According to r2SCAN, Pt3Cu5 (space group Cmmm) has a DOS at the Fermi level (SOC included) of 0.48 per eV per atom and a cohesive energy including spin-orbit coupling of 4.51 eV/atom. At the HSE06 level, VNbO4 (space group P-4m2) shows a highest spin moment of any atom of 1.877 μB. According to r2SCAN, MgPtGe (space group Pnma) has a plasma frequency of 5.04 eV, an rms Fermi velocity ⟨v_F²⟩^(1/2) of 7.65 ×10⁵ m/s, a bulk resistivity × electron mean free path of 15.6 ×10⁻¹⁶ Ω m², a smallest principal plasma frequency of 4.43 eV, a ħω_p (max) of 5.39 eV and a best-axis ρλ of 13.8 ×10⁻¹⁶ Ω m². At the r2SCAN shifted to the HSE06 gap level, Rb3K(O2)4 (space group I-42m) shows a calculated onset energy in excess of the band gap E_g of 0.05 eV, a photon energy hν at the 10 per micron onset of direct absorption of 2.69 eV, a coefficient of direct absorption for 589 nm light of 0.00 per μm and an ideal PCE at 0.5 μm absorber thickness (direct transitions only) of 7.2 %.